First-principles data

At the r²SCAN+SOC level, C25H32N2O7 (space group P1) shows an electronic band gap at the r2SCAN+SOC level of 4.19 eV.